DFT results

We ran hybrid DFT (HSE06) on RuSiP3O11 [R-3c, #167] and found that its electronic permittivity is 2.86, its refractive index is 1.69, its birefringence is 0.000, its reflectance below the gap is 0.066 and its electronic polarisability is 17.8 Å³ per formula unit.